First-principles data

## SrLaNi2P2 in P-3m1
r2SCAN meta-GGA results
imaginary part of the dielectric constant due to interband transitions at 0.5 eV: 32
imaginary part of the dielectric constant due to interband transitions at 0.75 eV: 26
imaginary part of the dielectric constant due to interband transitions at 1 eV: 17
imaginary part of the dielectric constant due to interband transitions at 1.25 eV: 7.5
imaginary part of the dielectric constant due to interband transitions at 1.5 eV: 7.9
imaginary part of the dielectric constant due to interband transitions at 2 eV: 13

## HfZrO4 in P21/c
r2SCAN meta-GGA results
elastic shear modulus: 104 GPa
elastic modulus: 269 GPa
Poisson coefficient: 0.30
crystallographic density D_x: 7.27 g/cm^3
incompressibility K: 216 GPa
A_U: 1.7

## Ba2Mg4AlGe3 in P-4m2
r2SCAN meta-GGA results
imaginary part of the dielectric constant due to interband transitions at 3 eV: 17
imaginary part of the dielectric constant due to interband transitions at 5 eV: 5.3

## CaPdPtIn2 in P4/nmm
r2SCAN meta-GGA results
d_NN(Pt–In): 2.65 Å
d_NN(Pd–In): 2.67 Å
d_NN(Ca–Pt): 3.24 Å

## Sc4CBr5 in C2/m
r2SCAN+rVV10 results
formation energy per atom: -1.62 eV atom⁻¹

## Ag11Sb3 in Amm2
r2SCAN meta-GGA results
ρ × λ (worst axis): 51.2 ×10⁻¹⁶ Ω m²

## CuSeO4·5H2O in P-1
r2SCAN+rVV10 results
stiffness coefficient c11: 72.3 GPa
stiffness coefficient c12: 35.5 GPa
stiffness coefficient c13: 28.6 GPa
stiffness coefficient c22: 68.6 GPa
stiffness coefficient c23: 22.8 GPa
stiffness coefficient c33: 44.9 GPa

## filled skutterudite LaOs4Sb12
r2SCANh results
formation energy per atom: -0.31 eV atom⁻¹

## Zr3Ta4C7 in R3m
LAK results
electronic density of states near the Fermi level (within about 0.4 eV): 0.252 states/eV per atom

## LaPdAl in Pnma
r2SCAN meta-GGA results
unscreened free-carrier plasma energy ħω_p: 2.46 eV
minimum unscreened plasma energy over polarizations: 2.00 eV
lowest plasmon energy ħω_pl: 12.76 eV
localised surface plasmon Q factor (−ε_1/ε_2) for 633 nm light: 0.10
opaque-surface solar absorptance α_sol: 41 %
daylight transmittance of a 10 nm film: 24 %

## Cd4BeSe5 in I-4
derived from AMSET without the carriers' screening of phonons (r2SCAN's bands fitted to HSE06's, with spin-orbit coupling), and from the phonons' Boltzmann equation (r2SCAN+rVV10) results
ZT_max (p-type, T = 600 K, κ_ph scaled from 300 K): 0.25

## Fe5Sn in P-3m1, under biaxial strain of -1.5% in the (0001) plane
DFT (PBEsol) results
remark: doubtful
energy difference ΔE with respect to the unstrained lattice: 7.043 meV/atom